When Hg8Cd7TaTe8S8 (P1) is calculated with r²SCAN+rVV10, the density is 6.69 g/cm^3, the E_compound − E_competing phases is 194 meV per atom, the cohesive energy is 2.45 eV atom⁻¹ and the DOS(EF) is 0.10 per eV per atom.